Simulation summary

crystal; symmetry; functional; coefficient of the T-linear term in the electronic heat capacity [mJ/(mol K²)]
Cu2Au2NiCo3N2; Fmmm; PBEsol+DMFT; 172.7